PBEsol predicts that rhombohedral CoRu [#166] (remark: not the ground state) has a conventional cell volume (hexagonal axes, Z = 3) of 71.42 Å³ and a volume per atom of 11.90 Å³. PET-OMat-S (machine-learned potential) gives trigonal Zn2STe [#156] a unit cell volume of 297.1 Å³ and a number of formula units Z of 3.